When tetragonal MnFeAl$_{4}$ (P4/mmm, tetragonal) is calculated with DFT (r2SCAN), the shear modulus is 91 GPa and the Young's modulus is 215 GPa. We ran DFT (r2SCAN) on hexagonal Sc$_{3}$Ru$_{3}$AsP$_{2}$ (P$\bar{6}$2m, hexagonal) and found that its field gradient Vzz (Sc) is -1.53 ×10²¹ V/m², its field gradient's asymmetry (Sc) is 0.92, its quadrupole coupling size (Sc) is 8.12 MHz, its highest NQR line (Sc) is 1.58 MHz, its field gradient Vzz (Ru) is -2.57 ×10²¹ V/m² and its field gradient's asymmetry (Ru) is 0.11. We ran r2SCAN+rVV10 shifted to the HSE06 gap on triclinic C$_{10}$H$_{18}$Cl$_{3}$N$_{2}$O$_{5}$Tb (P$\bar{1}$, triclinic) (remark: 4f levels left out) and found that its onset of direct absorption at 1 per μm is 3.92 eV, its calculated onset above band gap is 0.02 eV, its onset of direct absorption at 10 per μm is 4.00 eV, its direct absorption at 589 nm is 0.00 per μm and its efficiency of an ideal solar cell 0.5 μm thick by direct absorption is 0.1 %. We ran r2SCAN with HSE06 band edges on a chromium atom occupying a zinc lattice site in monoclinic Ba$_{2}$ZnO$_{3}$ (C2/c, monoclinic) and found that its unpaired electrons (charge +4) is 0.00, its unpaired electrons (charge +3) is 1, its unpaired electrons (charge +2) is 2, its unpaired electrons (charge +1) is 3, its unpaired electrons (charge 0) is 4 and its unpaired electrons (charge -1) is 5. We ran HSE06 + SOC on conduction-band electrons in triclinic K$_{4}$PbO$_{4}$ (P$\bar{1}$, triclinic) and found that its Seebeck coefficient at 900 K (doping 1e+18 per cm³) is -560 μV/K, its Seebeck coefficient at 900 K (doping 1e+19 per cm³) is -363 μV/K and its Seebeck coefficient at 900 K (doping 1e+20 per cm³) is -177 μV/K. When Cd3Ga2 (P-3m1) is calculated with HISS+SOC, the lowest optical phonon at the zone centre (negative if imaginary) is 50.42 cm⁻¹. We ran DFT (r2SCAN) on tetragonal NpAu$_{2}$Si$_{2}$ (I4/mmm, tetragonal) and found that its unscreened plasma energy of free electrons is 3.86 eV, its lowest plasmon is 14.29 eV, its sunlight absorbed by an opaque piece is 46 %, its daylight through a 10 nm film is 24 % and its mean interband ε2 from 800 to 2500 nm is 29. We ran DFT (r2SCAN) on monoclinic Al(SeO$_{4}$)F (C2/c, monoclinic) and found that its electrons per atom (filled shells, F 2p) is 5.7 and its band centre from the valence band top (filled shells, F 2p) is -3.76 eV. When tetragonal BaHI (P4/nmm, tetragonal) is calculated with r2SCAN+rVV10, the isochoric specific heat at 298 K is 0.221 J/(g K). When orthorhombic YSc$_{3}$Zr$_{2}$ (Cmcm, orthorhombic) is calculated with DFT (r2SCAN), the mean Bader basin volume (Y) is 24.6 Å³, the mean Bader basin volume (Sc) is 19.7 Å³ and the mean Bader basin volume (Zr) is 33.5 Å³. We ran the study of a defect (r2SCAN+rVV10, along one configuration coordinate) on an iron atom occupying a silicon lattice site in monoclinic SiSe$_{2}$ (P2$_{1}$/c, monoclinic) and found that its width of the defect's emission band at half its height, at 300 K is 0.31 eV and its defect's Huang-Rhys factor is 10.5. We ran DFT (r2SCAN) on monoclinic EuRu(PO$_{4}$)$_{2}$ (C2/m, monoclinic) and found that its electrons per atom (filled shells, Eu 5d) is 0.8, its band centre from the Fermi level (filled shells, Eu 5d) is -5.46 eV, its electrons per atom (filled shells, Eu 4f) is 6.6, its band centre from the Fermi level (filled shells, Eu 4f) is -0.71 eV, its electrons per atom (filled shells, Ru 4d) is 6.0 and its band centre from the Fermi level (filled shells, Ru 4d) is -3.30 eV. When a lithium atom occupying a cadmium lattice site in rhombohedral ordered Hg$_{0.5}$Cd$_{0.5}$Te$_{0.5}$Se$_{0.5}$ (R3m, rhombohedral) is calculated with r2SCAN+rVV10 with HSE06 band edges, the transition level above valence band (0/-1) is 0.03 eV and the transition level below conduction band (0/-1) is 0.38 eV. We ran r2SCAN+rVV10 with HSE06 band edges on K vacancy in cubic K3Sb (Fm-3m) (site 8c at 0.25 0.25 0.25) (remark: further charges may be stable) and found that its transition level above valence band (0/-1) is 0.42 eV and its transition level below conduction band (0/-1) is 1.05 eV. We ran DFT-PBEsol on the (110) chalcopyrite AgInSe$_{2}$ surface (4.3 Å thick layer) and found that its surface energy is 0.30 J/m². When chalcopyrite LiInSe$_{2}$ (I$\bar{4}$2d, tetragonal) is calculated with hybrid DFT (HSE06), the volume is 26.3 Å³ per atom. When Nb$_{2}$O$_{5}$(100) [C2/c]/RbDyS$_{2}$(10$\bar{1}$4) [R$\bar{3}$m] is calculated with r2SCAN+rVV10, the work of separation is 0.70 J/m², the shortest distance across is 2.34 Å and the interface dipole is 0.92 eV. When orthorhombic Ni$_{3}$Pd$_{3}$Sn$_{2}$ (Pmmm, orthorhombic) is calculated with DFT (r2SCAN), the states at the Fermi level per eV per atom of its element (Ni 3d) is 0.67, the states at the Fermi level per eV per atom of its element (Pd 4d) is 0.26, the states at the Fermi level per eV per atom of its element (Sn 5s) is 0.024 and the states at the Fermi level per eV per atom of its element (Sn 5p) is 0.048. When monoclinic NH$_{4}$Ni(HCO$_{2}$)Cl$_{2}$ (C2/c, monoclinic) is calculated with r2SCAN+U+rVV10, the net moment is 0.17 μB per atom. When triclinic SrPbSb$_{2}$O$_{8}$ (P$\bar{1}$, triclinic) is calculated with DFT (r2SCAN), the net moment is 0.00 μB per atom. When a germanium self-interstitial in triclinic Ca$_{5}$Ge$_{3}$O$_{11}$ (P$\bar{1}$, triclinic) is calculated with r2SCAN with HSE06 band edges (remark: further charges may be stable), the emission width at 300 K (electron capture at charge +4) is 0.75 eV. When hexagonal Cu$_{2}$HfGe (P6$_{3}$/mmc, hexagonal) is calculated with DFT (r2SCAN), the volume is 14.9 Å³ per atom. We ran DFT (LDA) on orthorhombic MnPbSeTe (Pmn2$_{1}$, orthorhombic) (remark: not the ground state) and found that its net moment is 1.16 μB per atom. We ran r2SCAN+U and HSE06 on trigonal Ba$_{3}$YFe$_{2}$O$_{9}$ (P3m1, trigonal) and found that its strongest infrared line is 572 cm-1, its strongest infrared line's intensity is 2070 km/mol, its total infrared intensity is 15784 km/mol and its highest polar longitudinal frequency is 772 cm-1.